## Pt4Sn12Bi [Im-3]
r2SCAN results
energy above hull: 89 meV/atom
cohesive energy: 3.99 eV/atom
states at Fermi level: 0.59 per eV per atom
unenhanced Sommerfeld coefficient: 23.6 mJ/(mol K²)
density: 9.27 g/cm³
formation energy with spin-orbit coupling: -0.221 eV/atom